| Crystal | Symmetry | Functional | Remark | Magnetic moment [μB/formula unit] |
|---|---|---|---|---|
| MnCoP4 (manganese cobalt phosphide) | P2/m, no. 10 | PBEsol+SOC | another spin order may be lower | 0.70 |
| Fe3RhAs8 (iron rhodium arsenide) | P2/m, no. 10 | r2SCAN meta-GGA | - | 0.4 |
| CsCl-type FeAl | - | HISS | doubtful: the cells may be in different spin or electronic states, so their differences needn't come from the stated change; other calculations of this phase find no net moment | 1.77 |
| ZrRhSb (zirconium rhodium antimonide) | F-43m, no. 216 | r2SCAN+rVV10 | - | 0.00 |
| Cs4UCl7 | C2/m | r2SCAN+U | - | 3.0 |
| Ti8CdB14Sb | Pmn21 | r2SCAN meta-GGA | - | 0.00 |
| B2O3 | I-43d, no. 220 | r2SCAN meta-GGA | - | 0.00 |
| Cd(OH)F | Pmn21, no. 31 | r2SCAN meta-GGA | - | 0.00 |
| BaMg2In2 | I4/mmm | DFT (PBEsol) | - | 0.00 |
| BaHf7RuO16 (barium hafnium ruthenium oxide) | P1, no. 1 | r2SCAN meta-GGA | the magnetic order is undecided | 4.0 |
| Fr3P2 (francium phosphide) | C2/c, no. 15 | r2SCAN+rVV10 | - | 1.0 |
| Na3GaCr2O6 (sodium gallium chromium oxide) | C2/m, no. 12 | r2SCAN+U | - | 0.00 |
| Ac3NbO6Cl3 | P21/m, no. 11 | r2SCAN meta-GGA | - | 1.00 |
| BiBr3 (bismuth bromide) | C2/m, no. 12 | HSE06+D3 | - | 0.00 |
| FeTi7F24 (iron titanium fluoride) | P-1, no. 2 | r2SCAN+U | - | 10.00 |
| intermetallic W8MnAl | P4/m, no. 83 | r2SCAN meta-GGA | - | 3.23 |
| Pa3ZrN4 (protactinium zirconium nitride) | Cmmm, no. 65 | r2SCAN meta-GGA | - | 0.00 |
| Nd3CNCl2 | R3m, no. 160 | r2SCAN+rVV10 | 4f moments left out | 0.00 |
| MoBr3 | R-3c | r2SCAN+rVV10 | - | 0.00 |
| HgNiMn2O6 (mercury nickel manganese oxide) | R-3, no. 148 | r2SCAN+U | the magnetic order is undecided | 4.0 |
| Hf3CS3 | P21/m, no. 11 | r2SCAN+rVV10 | - | 0.00 |
| Y2NiSb2 (yttrium nickel antimonide) | P-4m2, no. 115 | r2SCAN meta-GGA | - | 0.00 |
| NbNi4 | I4/m | r2SCAN meta-GGA | - | 0.00 |
| Ta2BN | Cmcm, no. 63 | r2SCAN meta-GGA | - | 0.00 |
| Fr2MoOI5 | I4mm, no. 107 | r2SCAN meta-GGA | not the ground state | 1.00 |
| Ba2TmGaSe5 | Cmc21 | r2SCAN meta-GGA | 4f moments left out | 0.00 |
| Tm3Ag3Sb4 (thulium silver antimonide) | I-43d, no. 220 | r2SCAN+rVV10 | 4f moments left out | 0.00 |
| intermetallic VCo3Al2 | P4/mmm, no. 123 | HSE06 hybrid DFT | doubtful: the cell isn't fully relaxed; other calculations of this phase find no net moment | 2.70 |
| AuVOSe | Pmm2, no. 25 | DFT (PBEsol) | another spin order may be lower | 0.67 |
| Ca2As2O7 | Fd-3m, no. 227 | HSE06 hybrid DFT | - | 0.00 |
| Ba2CuF6 (barium copper fluoride) | I4/mmm, no. 139 | HSE06 hybrid DFT | other calculations of this phase find no net moment | 1.00 |
| intermetallic Ta4CoOs3 | Im-3m, no. 229 | r2SCAN meta-GGA | - | 0.00 |